Q: What does vdW-DF2 give for C40 TaSi2 in P6422?
A: The cell volume V is 139.9 Å³ and the number of atoms in the cell is 9.

Q: What does r²SCAN+rVV10 give for AgCe3Cs4S8 in R-3m?
A: The cell volume V (hexagonal axes, Z = 3) is 1422 Å³.

Task: estimate the hybrid DFT (HSE06) result for ordered Mg2Si0.5Ge0.5O4 in F-43m.
Answer: cell volume V 542.0 Å³ and number of atoms in the cell 56

Q: What does r²SCAN+rVV10+SOC give for Pd2AgSn in P-6m2?
A: The cell volume V (Z = 1) is 76.66 Å³.

Q: What does DFT (r2SCAN) give for SnAg in R-3m?
A: The cell volume V (hexagonal axes) is 131.2 Å³ and the number of atoms in the cell is 6.

Q: What does DFT (r2SCAN) give for GaCo6Ti5 in Immm?
A: The cell volume V (Z = 2) is 312.5 Å³.

Task: estimate the SevenNet-0 (machine-learned potential) result for GaAl4N5 in Immm.
Answer: cell volume V 170.8 Å³ and number of formula units Z 2

Q: What does SevenNet-0+D3(BJ) (machine-learned potential) give for wurtzite cadmium telluride in P6_3mc?
A: The cell volume V is 139.2 Å³ and the number of atoms in the cell is 4.

Task: estimate the r²SCAN+rVV10 result for Au4Rb3 in Cmcm.
Answer: cell volume V 850.1 Å³ and number of atoms in the cell 28

Q: What does DFT (PBEsol) give for PtMgSrGe2 in I-4m2?
A: The cell volume V is 200.8 Å³ and the number of atoms in the cell is 10.

Task: estimate the DFT (r2SCAN) result for ordered Hf0.25Ti0.75C in R-3m.
Answer: cell volume V (hexagonal axes) 257.8 Å³, number of atoms in the cell 24 and volume per atom 10.74 Å³

Q: What does SevenNet-0+D3(BJ) (machine-learned potential) give for cubic cesium tin triiodide?
A: The cell volume V is 233.5 Å³ and the number of atoms in the cell is 5.